- ScGe in Pnma, spin-orbit: if heavy: isotropic Eliashberg theory in r2SCAN T_c (isotropic Migdal–Eliashberg) 0.0 K
- Al8Ga2V in C2/m, monoclinic: DFT (r2SCAN) size of the Ga NMR quadrupolar coupling C_Q 4.96 MHz, highest Ga NQR frequency 2.76 MHz
- NiB2O4 in C2/c: r2SCAN+U formation energy relative to the convex hull 0.0 meV per atom, density 4.46 g/cm^3
- Ba3O2P2Se6 in P-3m1, trigonal, biaxially strained by -0.75% in the (0001) plane: DFT (PBEsol) strain energy 0.514 meV per atom, ⟨σ_∥⟩ (tension positive) -0.420 GPa
- CaCoN in P4_2/mmc, tetragonal: DFT (r2SCAN) maximum local magnetic moment 1.41 μB, μ_0M 0.00 T, magnetic energy difference ΔE = E_other − E_FM (lowest-energy other order) -249 meV per magnetic atom
- Fe2Pd3Cu in P4/mmm: SevenNet-l3i5 (machine-learned potential) G_VRH 66.87 GPa, modulus of elasticity (Hill average) 184.0 GPa, C11 375.6 GPa, C12 150.6 GPa, C13 208.5 GPa, C33 333.1 GPa
- C8KO8Y in P4/mcc, tetragonal: DFT (r2SCAN) band-gap shift per unit pressure 27.7 meV/GPa, theoretical change in band gap per unit volumetric strain -1.21 eV, theoretical slope of the minimum direct gap vs. ln(V/V_0) -1.77 eV, incompressibility K 43.6 GPa
- Tl3Bi3NpSe8 in R-3m: r2SCAN+rVV10 maximum integrated spin magnetization within an atomic sphere 3.07 μB
- RbAu2SbSe4 in I222: r2SCAN+rVV10 electron occupation of the 4p subshell per rubidium atom 6.0, occupied Rb 4p band center relative to the valence band maximum -10.70 eV, electron occupation of the 5d subshell per gold atom 9.6, occupied Au 5d band center relative to the valence band maximum -3.16 eV, electron occupation of the 5s subshell per antimony atom 1.5, occupied Sb 5s band center relative to the valence band maximum -10.66 eV
- Y3AuN in Pm-3m: DFT (r2SCAN) electric field gradient V_zz at Y -15.8 ×10²¹ V/m², asymmetry parameter of the electric field gradient at Y 0.00, electric field gradient V_zz at Au 0.00 ×10²¹ V/m², electric field gradient V_zz at N 0.00 ×10²¹ V/m²
- ordered Hf0.5Ti0.5O2 in P-1, triclinic, F(O) center, on the 2i (0.22, 0.08, 0.88) site: r2SCAN with HSE06 band edges zero-phonon line (ZPL) for hole capture at q = 0 3.91 eV, relaxation energy for hole capture in charge state 0 0.59 eV, average phonon energy for hole capture in charge state 0 82 meV, lower bound on the Huang–Rhys factor S for hole capture in charge state 0 7.2, classical NMP hole-capture barrier (initial charge state 0) 4.63 eV, peak emission energy E_em for hole capture at charge 0 (if radiative) 3.31 eV
- Br3IMo in C2/m, monoclinic: hybrid DFT (HSE06) theoretical minimum direct band gap 0.70 eV
- GaSc4Zn in P2_1/m, monoclinic: DFT (r2SCAN) first-neighbor distance r(Sc–Zn) 2.74 Å, first-neighbor distance r(Sc–Ga) 2.81 Å
- Ag2Zn2TeO6 in C2/m, holes: HSE06 with spin–orbit coupling maximum S²σ/τ at 300 K 9.4 ×10¹⁰ W/(m K² s), maximum S²σ/τ at 600 K 21 ×10¹⁰ W/(m K² s), maximum S²σ/τ at 900 K 30 ×10¹⁰ W/(m K² s)
- CdCu2SSe3Sn in Cm, monoclinic, n-type carriers: HSE06 with spin–orbit coupling maximum S²σ/τ at 300 K 1.2 ×10¹⁰ W/(m K² s), maximum S²σ/τ at 600 K 3.3 ×10¹⁰ W/(m K² s), maximum S²σ/τ at 900 K 8.2 ×10¹⁰ W/(m K² s)
- In0.5Al0.5P–Al0.25Ga0.75As0.9375P0.0625 heterointerface, pseudomorphic on GaAs(001): HSE06 with spin–orbit coupling CBO (Al0.25Ga0.75As0.9375P0.0625 relative to In0.5Al0.5P) 0.081 eV, VBO (In0.5Al0.5P relative to Al0.25Ga0.75As0.9375P0.0625) -0.608 eV, theoretical band gap E_g of In0.5Al0.5P 2.199 eV, theoretical band gap E_g of Al0.25Ga0.75As0.9375P0.0625 1.672 eV
- C4MnSc3 in Immm, orthorhombic: DFT (PBEsol) maximum local magnetic moment 1.11 μB, μ_0M 0.00 T, absolute DOS spin polarization at E_F 0.00 %, magnetic energy difference ΔE = E_other − E_FM (lowest-energy other order) -13 meV per magnetic atom
- AgLaTe in P4/nmm, tetragonal, +0.75% strain applied along the [100] axis: DFT (PBEsol) theoretical band gap 0.00 eV
- Br5CoCuK in C2/c, monoclinic: hybrid DFT (HSE06) theoretical band gap 1.94 eV
- CuIr2O6 in P4_2/mnm, tetragonal: DFT (r2SCAN) V/N 10.3 Å³/atom
- Mg3CdTe4 in P-43m: HSEsol, of the electrons alone, at long wavelengths birefringence magnitude 0.000, index of refraction 2.347
- diphosphorus trisulfide in P2/c, monoclinic, (001) surface plane: r2SCAN+rVV10 specific surface energy 0.14 J/m^2
- GaO3Sb in Pcca, orthorhombic: DFT (r2SCAN) conduction-band effective mass 0.39 mₑ
- orthorhombic barium carbonate in Pnma, orthorhombic, geometry optimized with r2SCAN: RPA energy required to separate the solid into free neutral atoms 5.70 eV/atom